First-principles data

YCuS2 [Pnma, No. 62] by r2SCAN → isochoric heat capacity (50 K) 28.8 J/(mol K), isochoric heat capacity (100 K) 58.8 J/(mol K), isochoric heat capacity (200 K) 84.8 J/(mol K), isochoric heat capacity (298 K) 92.4 J/(mol K), isochoric heat capacity (600 K) 98.0 J/(mol K), isochoric heat capacity (1000 K) 99.2 J/(mol K)
Zr3VC3N [R3m, No. 160] by PBEsol+DMFT → electronic heat capacity coefficient γ 4.120 mJ/(mol K²)
Ti4N2PSe [P-6m2] by PBEsol+DMFT → electronic heat capacity coefficient γ 9.440 mJ/(mol K²)
Nb5W4Mo(110) slab [P4/mmm, No. 123], d_slab = 4.5 Å by PBEsol+DMFT → electronic heat capacity coefficient γ 44.31 mJ/(mol K²)
β-TaRu, under an applied pressure of 3 GPa by PBEsol+DMFT → electronic heat capacity coefficient γ 9.546 mJ/(mol K²)
BiTi2O6 [P-31m] by PET-MAD, harmonic, at constant volume, on a structure that the potential relaxed and DFT didn't → harmonic heat capacity at 298 K by a learned potential 171.9 J/(mol K)
Co7Cu [Fm-3m, No. 225] by PBEsol+DMFT → electronic heat capacity coefficient γ 190.56 mJ/(mol K²)
LiCuO2 [P2_1/c, No. 14] by r2SCAN+U, harmonic → vibrational entropy at 298 K by r2SCAN+U 68.0 J/(mol K), lowest phonon among the waves that double the cell (negative if imaginary) by r2SCAN+U 84 cm⁻¹, ratio of the lowest phonon gap's upper edge to its lower (1 if there is no gap) by r2SCAN+U 1.1, highest phonon at Γ without the LO shift by r2SCAN+U 641 cm⁻¹, most imaginary phonon (negative, or 0 if there is none) by r2SCAN+U 0 cm⁻¹, lowest optical phonon at Γ (negative if imaginary) by r2SCAN+U 128 cm⁻¹